First-principles data

rhombohedral NbBSe (R3̄m), uniaxial strain ∥ [11̄00]: +1.5%, transverse dimensions constant | v2-sregTM | DOS near EF (about ±0.2 eV): 0.219 states/eV per atom
tetragonal Al₂Sr₃O₆ (I4/mmm) | r²SCAN | K0: 134 GPa
orthorhombic Ru₃MoV₄ (Pmmm) | r²SCAN | main component Vzz of the EFG tensor at Mo: -6.91 ×10²¹ V/m² | quadrupole asymmetry parameter for molybdenum: 0.11 | magnitude of the Mo quadrupole coupling constant: 3.68 MHz | Mo NQR frequency ν_NQR (highest line): 1.10 MHz
monoclinic C₁₈H₈F₂S₂ (P2₁/c) | r²SCAN+rVV10 | C 2p electron count per atom (filled states): 2.7 | occupied C 2p band center relative to the valence band maximum: -5.25 eV | H 1s electron count per atom (filled states): 0.7 | occupied H 1s band center relative to the valence band maximum: -6.17 eV | S 3p electron count per atom (filled states): 3.8 | occupied S 3p band center relative to the valence band maximum: -3.89 eV